## monoclinic tungsten molybdenum telluride W2MoTe6 in Cm
HSE06 results
theoretical energy gap: 1.35 eV

## monoclinic PtBrCl in P21
HSE06+D3 results
formation energy from the elements: -0.40 eV/atom